At the r²SCAN+rVV10 level, Immm CsO(010) on P63/mmc BaAgP(11-20) shows a work of interfacial separation of 0.86 J m⁻², a shortest distance across the interface of 2.46 Å and an interface dipole of -1.57 eV. According to r²SCAN+rVV10, Fm-3m DyH2(111) on I-43d Cu15Si4(110) has a work of interfacial separation of 2.25 J m⁻², a shortest distance across the interface of 1.62 Å and a contact potential of -1.48 eV. At the r²SCAN+rVV10 level, a hexagonal Ru(101̄1)/monoclinic Bi₂Se₃O₁₀(110) stack (remark: this method failed a lab check: work of separation) shows a work of interfacial separation of 1.09 J m⁻². According to r²SCAN+rVV10, a cubic MgSc₂S₄(100)/tetragonal Cu₂ZnSnS₄(100) stack, fit 2 has a work of interfacial separation of 1.18 J m⁻², a shortest distance across the interface of 2.09 Å and an interface dipole of 1.14 eV. At the r²SCAN+rVV10 level, an orthorhombic NiB(010)/cubic BaS(100) stack (remark: this method failed a lab check: work of separation) shows a work of interfacial separation of 0.668 J m⁻². At the r²SCAN+rVV10 level, Cmcm CaAg(010) on I4/mmm Y2BiO2(101) shows a work of interfacial separation of 1.32 J m⁻², a shortest distance across the interface of 2.26 Å and a contact potential of -0.75 eV. At the r²SCAN+rVV10 level, a rhombohedral Al₂O₃(011̄2)/rhombohedral TeO₃(011̄2) stack shows a work of interfacial separation of 2.03 J m⁻², a shortest distance across the interface of 1.70 Å and an interface dipole of -3.08 eV. According to r²SCAN+rVV10, a cubic ScRh₃(110)/rhombohedral NaYS₂(101̄4) stack, fit 2 (remark: this method failed a lab check: work of separation) has a work of interfacial separation of 2.06 J m⁻². At the r²SCAN+rVV10 level, Pbcn Rh2O3(001) on Fm-3m KI(110) shows a work of interfacial separation of 1.08 J m⁻², a shortest distance across the interface of 2.57 Å and an interface dipole of 2.78 eV. According to r²SCAN+rVV10, a rhombohedral B₆P(101̄1)/tetragonal MgH₂(100) stack has a work of interfacial separation of 3.73 J m⁻², a shortest distance across the interface of 1.20 Å and an interface dipole of 2.00 eV. At the r²SCAN+rVV10 level, TiN(001) on NaCl(001) (rock salt structure) (remark: this method failed a lab check: a work of adhesion's change between two substrates) shows a work of separation (WoS) of 0.34 J m⁻², a work of adhesion (lesser of the work of separation and twice the metal surface energy) of 0.34 J m⁻² and a Young contact angle θY of 144 degrees. According to r²SCAN+rVV10, a cubic Mg₃NF₃(100)/orthorhombic LaOS(201) stack has a work of interfacial separation of 0.882 J m⁻², a shortest distance across the interface of 1.98 Å and an interface dipole of -0.729 eV.